DFT results

Q: What does rev-vdW-DF2 give for ZrIrSn [P-62c]?
A: The unit cell volume (Z = 6) is 344.7 Å³ and the volume per atom is 19.15 Å³.

Q: What does GGA-PBEsol give for YScTl2Se4 [#1]?
A: The cell volume is 630.4 Å³ and the number of atoms in the cell is 24.

Task: estimate the WC result for Pb3Hg3S2Se4 [P4mm].
Answer: unit cell volume 300.6 Å³ and number of atoms in the cell 12

Task: estimate the HISS result for CoBiS2 [#12].
Answer: cell volume V (Z = 2) 156.1 Å³ and volume per atom 19.51 Å³

Task: estimate the r²SCAN result for BiPO4 [Cmmm].
Answer: unit cell volume (Z = 2) 138.4 Å³

Q: What does r2SCAN+rVV10 give for BN [Fmm2]?
A: The volume of the conventional unit cell is 70.81 Å³, the number of atoms in the cell is 8 and the volume per atom is 8.851 Å³.

Q: What does GGA-PBE give for Li2TaNbO6 [#5]?
A: The cell volume is 250.3 Å³ and the number of formula units Z is 2.

Task: estimate the r²SCAN result for Pb2TiSnO6 [#25].
Answer: cell volume V 132.4 Å³ and number of formula units Z 1

Q: What does PET-MAD-S 1.6 (machine-learned potential) give for Y2Al2BN5 [#160]?
A: The conventional cell volume (hexagonal axes) is 377.0 Å³ and the number of atoms in the cell is 30.

Q: What does PET-OMAD-S (machine-learned potential) give for Cd2Sn2STe3 [#47]?
A: The unit cell volume is 215.3 Å³, the number of formula units Z is 1 and the volume per atom is 26.91 Å³.

Q: What does HSE06 give for CuZn2AlS4 [#82]?
A: The volume of the unit cell is 308.8 Å³ and the number of atoms in the cell is 16.

Task: estimate the LDA result for BiY3Se6 [#6].
Answer: volume of the unit cell (Z = 1) 267.2 Å³

Task: estimate the LDA result for TaTi3C4 [#65].
Answer: unit cell volume 160.4 Å³ and number of atoms in the cell 16

Q: What does HSE06 give for Sr2Zn2In2GaPb3 [C2]?
A: The volume of the conventional unit cell (20 atoms) is 557.2 Å³.

Task: estimate the r2SCAN+D3(BJ)-ATM result for RbCsAu4P2 [#119].
Answer: cell volume V 514.3 Å³ and number of formula units Z 2

Task: estimate the SG4 result for TiNiIn [#189].
Answer: unit cell volume (Z = 3) 140.0 Å³